r2SCAN run on AgF6KRb (space group Cm, #8) finished: antiferromagnetic transition temperature = 3.4 K, MFA critical temperature Tc = 8.4 K, Curie–Weiss temperature = -9.5 K, spin wave (SW) bandwidth WSW = 4.6 meV, highest magnon speed = 3.7 km s⁻¹